Y$_3$SbO$_7$ in P$\bar{1}$, no. 2
functional: r²SCAN
Y-projected ⟨ω$_{ph}$⟩: 189 1/cm
Sb-projected ⟨ω$_{ph}$⟩: 246 1/cm
O-projected ⟨ω$_{ph}$⟩: 431 1/cm

MgBeSn$_2$P$_4$ in I$\bar{4}$, no. 82
functional: r²SCAN
Mg-projected ⟨ω$_{ph}$⟩: 266 1/cm
Be-projected ⟨ω$_{ph}$⟩: 443 1/cm
Sn-projected ⟨ω$_{ph}$⟩: 137 1/cm
P-projected ⟨ω$_{ph}$⟩: 284 1/cm

Ag$_3$PtF$_7$ in Cm, no. 8
functional: r²SCAN
Ag-projected ⟨ω$_{ph}$⟩: 85 1/cm
Pt-projected ⟨ω$_{ph}$⟩: 188 1/cm
F-projected ⟨ω$_{ph}$⟩: 291 1/cm

CsGdS$_2$ in R$\bar{3}$m, no. 166
functional: r²SCAN+rVV10
Cs-projected ⟨ω$_{ph}$⟩: 64 1/cm
Gd-projected ⟨ω$_{ph}$⟩: 107 1/cm
S-projected ⟨ω$_{ph}$⟩: 212 1/cm

NaMnCrF$_6$ in P321, no. 150
functional: r²SCAN+U
Na-projected ⟨ω$_{ph}$⟩: 199 1/cm
Mn-projected ⟨ω$_{ph}$⟩: 199 1/cm
Cr-projected ⟨ω$_{ph}$⟩: 340 1/cm
F-projected ⟨ω$_{ph}$⟩: 299 1/cm

Cs$_2$PtO$_2$ in I4/mmm, no. 139
functional: r²SCAN+rVV10
Cs-projected ⟨ω$_{ph}$⟩: 64 1/cm
Pt-projected ⟨ω$_{ph}$⟩: 100 1/cm
O-projected ⟨ω$_{ph}$⟩: 354 1/cm

T′-Pr$_2$CuO$_4$
functional: r²SCAN
Pr-projected ⟨ω$_{ph}$⟩: 148 1/cm
Cu-projected ⟨ω$_{ph}$⟩: 200 1/cm
O-projected ⟨ω$_{ph}$⟩: 375 1/cm

GeSiTe$_3$ in P$\bar{3}$1m, no. 162
functional: r²SCAN+rVV10
Ge-projected ⟨ω$_{ph}$⟩: 109 1/cm
Si-projected ⟨ω$_{ph}$⟩: 323 1/cm
Te-projected ⟨ω$_{ph}$⟩: 95 1/cm

SrS3 in Aea2
functional: r²SCAN+rVV10
Sr-projected ⟨ω$_{ph}$⟩: 107 1/cm
S-projected ⟨ω$_{ph}$⟩: 224 1/cm

Hf2FePtSb2 in I-42d
functional: r²SCAN
Hf-projected ⟨ω$_{ph}$⟩: 132 1/cm
Fe-projected ⟨ω$_{ph}$⟩: 238 1/cm
Pt-projected ⟨ω$_{ph}$⟩: 125 1/cm
Sb-projected ⟨ω$_{ph}$⟩: 157 1/cm

SrRhTeO$_6$ in P$\bar{3}$1c, no. 163
functional: r²SCAN
Sr-projected ⟨ω$_{ph}$⟩: 126 1/cm
Rh-projected ⟨ω$_{ph}$⟩: 266 1/cm
Te-projected ⟨ω$_{ph}$⟩: 242 1/cm
O-projected ⟨ω$_{ph}$⟩: 454 1/cm

In2GeSe in I-42d
functional: r²SCAN+rVV10
In-projected ⟨ω$_{ph}$⟩: 111 1/cm
Ge-projected ⟨ω$_{ph}$⟩: 176 1/cm
Se-projected ⟨ω$_{ph}$⟩: 135 1/cm

SrVHO$_2$ in P4/mmm, no. 123
functional: r²SCAN
Sr-projected ⟨ω$_{ph}$⟩: 135 1/cm
V-projected ⟨ω$_{ph}$⟩: 288 1/cm
O-projected ⟨ω$_{ph}$⟩: 397 1/cm
H-projected ⟨ω$_{ph}$⟩: 1058 1/cm

LaHfSbO$_6$ in P$\bar{3}$1c, no. 163
functional: r²SCAN
La-projected ⟨ω$_{ph}$⟩: 117 1/cm
Hf-projected ⟨ω$_{ph}$⟩: 156 1/cm
Sb-projected ⟨ω$_{ph}$⟩: 241 1/cm
O-projected ⟨ω$_{ph}$⟩: 435 1/cm

NaP in P2$_1$2$_1$2$_1$, no. 19
functional: r²SCAN
Na-projected ⟨ω$_{ph}$⟩: 149 1/cm
P-projected ⟨ω$_{ph}$⟩: 242 1/cm

Ni$_2$PdO$_4$ in Cmmm, no. 65
functional: r²SCAN+U
Ni-projected ⟨ω$_{ph}$⟩: 212 1/cm
Pd-projected ⟨ω$_{ph}$⟩: 285 1/cm
O-projected ⟨ω$_{ph}$⟩: 460 1/cm